First-principles data

We ran HSE06 on Fe5Al2 (R-3m) and found that its magnetic moment per formula unit is 13.89 μB.
When Ca2MnO3 (I4/mmm) is calculated with r2SCAN+U, the magnetic moment per formula unit is 0.00 μB.
When Fe2GeO5 (Cmcm) is calculated with PBEsol (remark: other calculations of this phase find no net moment), the magnetic moment per formula unit is 7.80 μB.
When Cu6NbO8 (I422) is calculated with r2SCAN, the magnetic moment per formula unit is 0.00 μB.
We ran SCAN on YFeO3 (R3c) and found that its magnetic moment per formula unit is 0.00 μB.
When CaZr3As4 (Pm-3m) is calculated with r2SCAN, the magnetic moment per formula unit is 0.00 μB.
We ran HSEsol on Na3MnH6 (R-3) (remark: another spin order may be lower) and found that its magnetic moment per formula unit is 2.0 μB.
We ran r2SCAN on Sc4NbB4O3 (P-3m1) and found that its magnetic moment per formula unit is 0.00 μB.
We ran LAK on VAuGa (P-62m) (remark: not the ground state) and found that its magnetic moment per formula unit is 2.41 μB.
When V3Ni4Sb4 (I-42m) is calculated with r2SCAN+rVV10 (remark: the magnetic order is undecided), the magnetic moment per formula unit is 0.00 μB.
We ran r2SCAN+rVV10 on Mn(NH3)2S (Imm2) and found that its magnetic moment per formula unit is 0.00 μB.
We ran r2SCAN on Eu2Pd5AuH (Amm2) (remark: the magnetic order is undecided) and found that its magnetic moment per formula unit is 0.00 μB.
We ran revTPSS on MnZn2CoSe4 (P-42m) (remark: another spin order may be lower) and found that its magnetic moment per formula unit is 8.00 μB.
We ran r2SCAN on MgZnGa2 (P4/mmm) and found that its magnetic moment per formula unit is 0.00 μB.
When Sr2FeTiO6 (Fm-3m) is calculated with r2SCAN+U, the magnetic moment per formula unit is 0.00 μB.
When TaO(AsO4) (P4/n) is calculated with r2SCAN, the magnetic moment per formula unit is 0.00 μB.
When K2CoIrS4 (P2/m) is calculated with r2SCAN+rVV10, the magnetic moment per formula unit is 0.00 μB.
We ran r2SCAN on Sc8Ti9PtB36 (R-3m) and found that its magnetic moment per formula unit is 0.00 μB.
When Pt3Bi4Te2 (P3) is calculated with r2SCAN+rVV10, the magnetic moment per formula unit is 0.00 μB.
We ran r2SCAN on Fe2Au6Ag (C2/m) (remark: another spin order may be lower) and found that its magnetic moment per formula unit is 7.12 μB.
We ran r2SCAN on Sr3La2O6 (C2/m) and found that its magnetic moment per formula unit is 0.00 μB.
We ran PBEsol+SOC on Rh2CoAs (I4/mmm) (remark: another spin order may be lower) and found that its magnetic moment per formula unit is 2.03 μB.
When Ca8Y7Bi8MoSe32 (C2/m) is calculated with HSEsol (remark: the magnetic order is undecided), the magnetic moment per formula unit is 3.00 μB.
When TiCuSn (P6_3mc) is calculated with r2SCAN (remark: the magnetic order is undecided), the magnetic moment per formula unit is 0.00 μB.